cubic Hf<sub>3</sub>GeO<sub>8</sub> in P-43m, No. 215, F<sub>O</sub> defect, 4e site at (0.7, 0.7, 0.7), most favorable growth conditions for the defect; r2SCAN with HSE06 band edges; defect formation energy at the valence band maximum (q = +1) -3.01 eV
Ba2Y2O5 in C2/m, Cl on O's site, site 2a at 0 0 0, in the growth that favours it most; r2SCAN with HSE06 band edges (remark: further charges may be stable); defect formation energy at the valence band maximum (q = 0) 3.02 eV
tetragonal cadmium oxyorthosilicate in P4/nmm, No. 129, O<sub>i</sub> defect, under the most favorable growth conditions for the defect; r2SCAN with HSE06 band edges; defect formation energy at the valence band maximum (q = +2) 0.90 eV; defect formation energy at the valence band maximum (q = +1) 0.47 eV; defect formation energy at the valence band maximum (q = 0) 1.67 eV; defect formation energy at the valence band maximum (q = -2) 6.71 eV
InTe in R3m, Se on Te's site, site 3a at 0 0 0.28, in the growth that favours it most; r2SCAN+rVV10 with HSE06 band edges; defect formation energy at the valence band maximum (q = 0) 0.08 eV; defect formation energy at the valence band maximum (q = -2) 2.65 eV
2H-tungsten(IV) selenide in P6<sub>3</sub>/mmc, No. 194, vanadium dopant on a W site, under the most favorable growth conditions for the defect; r2SCAN+rVV10 with HSE06 band edges; defect formation energy at the valence band maximum (q = +1) 0.71 eV; defect formation energy at the valence band maximum (q = 0) 0.32 eV; defect formation energy at the valence band maximum (q = -1) 0.62 eV
trigonal Ag<sub>2</sub>InAlO<sub>4</sub> in P-3m1, No. 164, V<sub>Al</sub> defect, equilibrated with the crystal's decomposition phases; r2SCAN with HSE06 band edges (remark: further charges may be stable); defect formation energy at the valence band maximum (q = +1) 4.48 eV; defect formation energy at the valence band maximum (q = -1) 5.29 eV; defect formation energy at the valence band maximum (q = -2) 5.71 eV; defect formation energy at the valence band maximum (q = -3) 7.11 eV
RbPt2S3 in R-3m, Pt vacancy, site 9e at 0.5 0 0, in the growth that favours it most; r2SCAN with HSE06 band edges (remark: further charges may be stable); defect formation energy at the valence band maximum (q = +2) 0.37 eV; defect formation energy at the valence band maximum (q = 0) 1.44 eV; defect formation energy at the valence band maximum (q = -1) 2.50 eV; defect formation energy at the valence band maximum (q = -2) 3.93 eV
LiTlHPO3 in C2, S on O's site, site 4c at 0.15 0.56 0.59, in equilibrium with the phases into which the crystal would decompose; r2SCAN+rVV10 with HSE06 band edges (remark: further charges may be stable); defect formation energy at the valence band maximum (q = +1) -0.39 eV; defect formation energy at the valence band maximum (q = 0) 0.83 eV
monoclinic Ga<sub>3</sub>AlN<sub>4</sub> in Cm, No. 8, N<sub>i</sub> defect, under the most favorable growth conditions for the defect; r2SCAN with HSE06 band edges; defect formation energy at the valence band maximum (q = +3) 3.43 eV; defect formation energy at the valence band maximum (q = +2) 3.38 eV; defect formation energy at the valence band maximum (q = +1) 3.73 eV; defect formation energy at the valence band maximum (q = 0) 5.83 eV; defect formation energy at the valence band maximum (q = -1) 8.55 eV
half-Heusler LiAlGe, Li<sub>i</sub> defect, under the most favorable growth conditions for the defect; r2SCAN with HSE06 band edges; defect formation energy at the valence band maximum (q = +1) 0.15 eV; defect formation energy at the valence band maximum (q = 0) 0.55 eV
anatase titania in I4<sub>1</sub>/amd, No. 141, Pd<sub>i</sub> defect, under the most favorable growth conditions for the defect; r2SCAN with HSE06 band edges (remark: further charges may be stable); defect formation energy at the valence band maximum (q = +4) -5.76 eV; defect formation energy at the valence band maximum (q = +3) -3.96 eV; defect formation energy at the valence band maximum (q = +2) -2.99 eV; defect formation energy at the valence band maximum (q = 0) 3.11 eV
orthorhombic InAlN<sub>2</sub> in Pna2<sub>1</sub>, No. 33, Mn<sub>In</sub> defect, equilibrated with the crystal's decomposition phases; r2SCAN with HSE06 band edges; defect formation energy at the valence band maximum (q = +4) -0.24 eV; defect formation energy at the valence band maximum (q = +1) -0.20 eV; defect formation energy at the valence band maximum (q = -1) 3.25 eV